First-principles data

O8Pr6Se (P-31m); DFT-r2SCAN; formation energy from the elements: -3.36 eV atom⁻¹
Cu3O10S2Tl2 (P-1); r2SCAN+rVV10; mass per unit volume: 5.26 g cm⁻³; energy relative to competing phases: 73 meV per atom; E_coh: 4.18 eV atom⁻¹
Cd3TeO6 (R-3); DFT-r2SCAN; mean atomic volume: 13.5 Å^3/atom
AlRbSe2 (I-42d); DFT-r2SCAN; formation energy from the elements: -1.30 eV atom⁻¹